AlSr2SbO6 (Fm-3m, No. 225)
functional: r²SCAN with independent particles and HSE06's gap
V-number: 53.4
variation of the optical absorption onset with polarisation: 0.00 eV
independent-particle electronic dielectric constant: 3.46
theoretical maximum solar cell efficiency for a film 500 nm thick: 0.0 %
α at λ = 589 nm: 0.00 per μm

In2Ca3O6 (Pbam, No. 55)
functional: r²SCAN with independent particles and HSE06's gap
V-number: 28.0
variation of the optical absorption onset with polarisation: 0.18 eV
independent-particle electronic dielectric constant: 3.72